HfTeS in C2/m, monoclinic; HSE06 hybrid DFT; calculated band gap: 0.00 eV
SrCuMoN3 in P21/c, no spin; r2SCAN meta-GGA; calculated band gap: 0.87 eV